DFT results

tetragonal zirconium nickel phosphide (ZrNi4P2) [No. 136] was studied in r2SCAN, where its per-atom electron population of the occupied Zr(4d) states equals 3.3, its zirconium 4d band centre (filled states only, Fermi level at zero) equals -3.18 eV, its per-atom electron population of the occupied Ni(3d) states equals 8.8, its nickel 3d band centre (filled states only, Fermi level at zero) equals -2.30 eV, its per-atom electron population of the occupied P(3p) states equals 3.8 and its phosphorus 3p band centre (filled states only, Fermi level at zero) equals -5.47 eV.
Within r2SCAN, tetragonal Fe-Zn-Ga compound FeZn2Ga [No. 139] is found to have a per-atom electron population of the occupied Fe(3d) states of 7.0, an iron 3d band centre (filled states only, Fermi level at zero) of -2.18 eV, a per-atom electron population of the occupied Zn(3d) states of 9.9, a zinc 3d band centre (filled states only, Fermi level at zero) of -7.69 eV, a per-atom electron population of the occupied Ga(4s) states of 1.4 and a gallium 4s band centre (filled states only, Fermi level at zero) of -7.23 eV.
triclinic BaCaCo2Fe2O7 [No. 1] was studied in r²SCAN+U, where its per-atom electron population of the occupied O(2p) states equals 5.2 and its mean energy of the filled oxygen 2p states measured from the valence band edge equals -3.45 eV.
Within r2SCAN, Sc3NiPd2 [P4/mmm] is found to have a per-atom electron population of the occupied Sc(3d) states of 1.8, a scandium 3d band centre (filled states only, Fermi level at zero) of -2.36 eV, a per-atom electron population of the occupied Ni(3d) states of 8.9, a nickel 3d band centre (filled states only, Fermi level at zero) of -2.11 eV, a per-atom electron population of the occupied Pd(4d) states of 9.3 and a palladium 4d band centre (filled states only, Fermi level at zero) of -3.72 eV.
Within r²SCAN+U, orthorhombic Ruddlesden–Popper La4Ni3O10 [No. 64] is found to have a per-atom electron population of the occupied La(5d) states of 1.1, a lanthanum 5d band centre (filled states only, Fermi level at zero) of -3.43 eV, a per-atom electron population of the occupied La(4f) states of 0.2, a lanthanum 4f band centre (filled states only, Fermi level at zero) of -2.56 eV, a per-atom electron population of the occupied Ni(3d) states of 8.1 and a nickel 3d band centre (filled states only, Fermi level at zero) of -3.80 eV.
monoclinic strontium gallium silicide (Sr4Ga2Si5) [No. 10] was studied in r2SCAN, where its per-atom electron population of the occupied Ga(4s) states equals 1.1, its gallium 4s band centre (filled states only, Fermi level at zero) equals -7.14 eV, its per-atom electron population of the occupied Ga(4p) states equals 2.6, its gallium 4p band centre (filled states only, Fermi level at zero) equals -2.90 eV, its per-atom electron population of the occupied Si(3p) states equals 3.3 and its silicon 3p band centre (filled states only, Fermi level at zero) equals -2.38 eV.
Rb5OsO6 [C2/m] was studied in r2SCAN, where its per-atom electron population of the occupied Rb(4p) states equals 5.9, its mean energy of the filled rubidium 4p states measured from the valence band edge equals -11.72 eV, its per-atom electron population of the occupied Os(5d) states equals 4.9, its mean energy of the filled osmium 5d states measured from the valence band edge equals -6.10 eV, its per-atom electron population of the occupied O(2p) states equals 5.0 and its mean energy of the filled oxygen 2p states measured from the valence band edge equals -3.26 eV.
tetragonal Hf-Nb-Pd compound HfNb2Pd [No. 99] was studied in r2SCAN, where its per-atom electron population of the occupied Hf(5d) states equals 2.9, its hafnium 5d band centre (filled states only, Fermi level at zero) equals -2.06 eV, its per-atom electron population of the occupied Nb(4d) states equals 4.3, its niobium 4d band centre (filled states only, Fermi level at zero) equals -1.83 eV, its per-atom electron population of the occupied Pd(4d) states equals 9.2 and its palladium 4d band centre (filled states only, Fermi level at zero) equals -3.88 eV.
orthorhombic Mn-Pt-Sn compound Mn2Pt5Sn [No. 55] was studied in r2SCAN, where its per-atom electron population of the occupied Mn(3d) states equals 5.5, its manganese 3d band centre (filled states only, Fermi level at zero) equals -3.17 eV, its per-atom electron population of the occupied Pt(5d) states equals 9.1, its platinum 5d band centre (filled states only, Fermi level at zero) equals -3.59 eV, its per-atom electron population of the occupied Sn(5s) states equals 1.4 and its tin 5s band centre (filled states only, Fermi level at zero) equals -9.00 eV.
monoclinic La-Ir-Au compound La3IrAu2 [No. 12] was studied in r2SCAN, where its per-atom electron population of the occupied Au(5d) states equals 9.6 and its gold 5d band centre (filled states only, Fermi level at zero) equals -5.08 eV.
monoclinic Cu-Zn compound Cu5Zn [No. 12] was studied in r2SCAN, where its per-atom electron population of the occupied Cu(3d) states equals 9.8, its copper 3d band centre (filled states only, Fermi level at zero) equals -3.16 eV, its per-atom electron population of the occupied Zn(3d) states equals 10 and its zinc 3d band centre (filled states only, Fermi level at zero) equals -7.74 eV.
Within r2SCAN, V12AlSn2Sb [Pmmm] is found to have a per-atom electron population of the occupied Sn(5p) states of 3.2, a tin 5p band centre (filled states only, Fermi level at zero) of -3.37 eV, a per-atom electron population of the occupied Sb(5s) states of 1.4, an antimony 5s band centre (filled states only, Fermi level at zero) of -10.86 eV, a per-atom electron population of the occupied Sb(5p) states of 3.7 and an antimony 5p band centre (filled states only, Fermi level at zero) of -4.38 eV.
orthorhombic Ca-Hf-Ni compound CaHfNi10 [No. 47] was studied in r2SCAN, where its per-atom electron population of the occupied Hf(5d) states equals 3.0, its hafnium 5d band centre (filled states only, Fermi level at zero) equals -3.05 eV, its per-atom electron population of the occupied Ni(3d) states equals 8.9 and its nickel 3d band centre (filled states only, Fermi level at zero) equals -2.04 eV.
Within r2SCAN, cubic cobalt iron silicide (Co2FeSi) [No. 225] is found to have a per-atom electron population of the occupied Co(3d) states of 7.9, a cobalt 3d band centre (filled states only, Fermi level at zero) of -3.04 eV, a per-atom electron population of the occupied Fe(3d) states of 6.6, an iron 3d band centre (filled states only, Fermi level at zero) of -4.06 eV, a per-atom electron population of the occupied Si(3p) states of 3.3 and a silicon 3p band centre (filled states only, Fermi level at zero) of -5.23 eV.
Ba3Ir4Ge4 [I-43m] was studied in r2SCAN, where its per-atom electron population of the occupied Ba(5p) states equals 5.9, its barium 5p band centre (filled states only, Fermi level at zero) equals -13.34 eV, its per-atom electron population of the occupied Ir(5d) states equals 8.2, its iridium 5d band centre (filled states only, Fermi level at zero) equals -2.70 eV, its per-atom electron population of the occupied Ge(4s) states equals 1.6 and its germanium 4s band centre (filled states only, Fermi level at zero) equals -8.76 eV.
monoclinic Cr2Te4O11 [No. 14] was studied in r²SCAN+U, where its per-atom electron population of the occupied O(2p) states equals 5.0 and its mean energy of the filled oxygen 2p states measured from the valence band edge equals -3.31 eV.